Simulation summary

crystal; symmetry; method; result
Ag2SeBr6; Fm-3m; PET-MAD-S 1.6 (machine-learned potential); "volume of the conventional unit cell (36 atoms) 1028 Å³; volume per atom 28.57 Å³"
CrZnO4; No. 82; r2SCAN+rVV10; "conventional cell volume 193.8 Å³; number of formula units Z 2"
SbB7N8; No. 25; LDA; "volume of the conventional unit cell 155.6 Å³; number of atoms in the cell 16"
SO2; No. 141; vdW-DF3-opt2; volume of the unit cell (12 atoms) 133.0 Å³
MnTa3; No. 123; r²SCAN; unit cell volume (4 atoms) 64.60 Å³
Ti2PbCaO6; No. 25; WC; "volume of the unit cell 126.3 Å³; number of formula units Z 1; volume per atom 12.63 Å³"
Al3Cu5Ni4; No. 156; MACE-MPA-0 (machine-learned potential); "cell volume 143.0 Å³; number of atoms in the cell 12"
InOI; Pmmn; vdW-DF3-opt2; "unit-cell volume 145.8 Å³; number of atoms in the cell 6"
PbAg2GeO4; I222; PBEsol; "conventional cell volume 232.4 Å³; number of atoms in the cell 16"
Al3Ti5; No. 69; MACE-MPA-0 (machine-learned potential); volume of the unit cell (Z = 4) 531.3 Å³
CaSrNBr; No. 10; LDA; "unit cell volume 168.6 Å³; number of atoms in the cell 8"
Ga2InAl3As2P4; No. 5; PET-OMAD-S (machine-learned potential); "unit-cell volume 525.2 Å³; number of formula units Z 2; volume per atom 21.88 Å³"
SiGe3N4O2; No. 1; PBEsol; volume of the conventional unit cell (10 atoms) 133.5 Å³
Ru2VIn; Fm-3m; r²SCAN; "conventional cell volume 236.8 Å³; number of formula units Z 4"
MnCdOF2; No. 2; r2SCAN+U; cell volume V (Z = 2) 136.4 Å³
BiZn3Ca3P2H3; No. 146; r2SCAN+SOC; "cell volume (hexagonal axes) 630.2 Å³; number of atoms in the cell 36"
HgAg2GeS4; No. 121; r2SCANh; "volume of the unit cell 368.9 Å³; number of atoms in the cell 16"
AlGa2AsTe3; No. 8; r2SCAN+rVV10; "volume of the conventional unit cell 397.6 Å³; number of atoms in the cell 14"
SrB2C2; I4/mcm; PBEsol; "unit cell volume 233.1 Å³; number of atoms in the cell 20"
TaNb3N4O4; Cm; PBEsol; unit cell volume (24 atoms) 320.9 Å³
Al2BiLaO6; No. 155; PBE; "unit-cell volume (hexagonal axes) 334.8 Å³; number of atoms in the cell 30; volume per atom 11.16 Å³"
LaCa2SbO6; No. 14; HSE06; "conventional cell volume 279.3 Å³; number of atoms in the cell 20"
AlPtO4; No. 65; r²SCAN; unit cell volume (Z = 2) 118.8 Å³
MgCd3Se2Te2; Pm; PBEsol; "unit cell volume 244.7 Å³; number of formula units Z 1; volume per atom 30.59 Å³"
ZnMgSe2; No. 156; PBEsol; "unit cell volume 97.02 Å³; number of formula units Z 1"
NaMgAlS3; C2/c; MACE-MPA-0 (machine-learned potential); unit-cell volume (24 atoms) 514.9 Å³
Tl2Li2NaBr5; No. 8; PET-MAD-S 1.6 (machine-learned potential); "unit cell volume 579.5 Å³; number of formula units Z 2"
TiBaLiH6; No. 216; PET-OMat-S (machine-learned potential); "unit cell volume (36 atoms) 502.9 Å³; volume per atom 13.97 Å³"
Sn3Pd4NiSr2; No. 115; r²SCAN; volume of the conventional unit cell (Z = 1) 220.3 Å³
RaO; No. 194; PBEsol; "unit cell volume (Z = 2) 87.53 Å³; volume per atom 21.88 Å³"
TaP; No. 187; PBE; "cell volume V 31.93 Å³; number of formula units Z 1"
PtPdS4Cl4; No. 2; rev-vdW-DF2; volume of the conventional unit cell (10 atoms) 207.7 Å³